At the N12 level, B11 TiAu shows a cell volume of 66.29 Å³, a number of atoms in the cell of 4 and a volume per atom of 16.57 Å³. According to EAM (force field), ZrTaCo3Ni [R3m] has a cell volume (hexagonal axes, 18 atoms) of 240.3 Å³. According to SOGGA11, Mg3Sc4 [Fmmm] has a cell volume of 715.1 Å³ and a number of atoms in the cell of 28. At the DFT (r2SCAN) level, Cs2AgInCl6 double perovskite [Fm-3m] shows a cell volume (Z = 4) of 1163 Å³. At the hybrid DFT (HSE06) level, trigonal LaAuZnAs2 [P3m1] shows a cell volume (5 atoms) of 113.5 Å³ and a volume per atom of 22.69 Å³. At the SCAN level, gamma-TiAl shows a cell volume (2 atoms) of 32.06 Å³. At the r²SCAN+rVV10 level, tetragonal LiBaMn3N3 [P4/nmm] shows a cell volume of 203.7 Å³ and a number of atoms in the cell of 16. According to optB88-vdW, hexagonal NbPtSi [P6_3mc] has a cell volume (Z = 2) of 95.23 Å³. At the SevenNet-l3i5 (machine-learned potential) level, Cs2AgBiCl6 double perovskite [Fm-3m] shows a cell volume of 1318 Å³ and a number of formula units Z of 4. At the DFT (PBEsol) level, monoclinic Te11Se [C2] shows a cell volume (24 atoms) of 754.2 Å³. At the DFT (r2SCAN) level, orthorhombic ZrCu2In [Pmmm] shows a cell volume (4 atoms) of 67.09 Å³ and a volume per atom of 16.77 Å³. According to MACE-MPA-0 (machine-learned potential), hexagonal CoAg [P-6m2] has a cell volume (2 atoms) of 29.46 Å³. At the PET-OMat-S (machine-learned potential) level, trigonal Te [P3_121] shows a cell volume (3 atoms) of 105.5 Å³. According to DFT (PBEsol), tetragonal VCu [P4/mmm] has a cell volume of 24.13 Å³ and a number of atoms in the cell of 2. According to DFT (r2SCAN), V2CS [R-3m] has a cell volume (hexagonal axes, Z = 3) of 137.3 Å³ and a volume per atom of 11.44 Å³. According to hybrid DFT (HSE06), RbNa4I5 [C2/m] has a cell volume of 751.1 Å³ and a number of formula units Z of 2.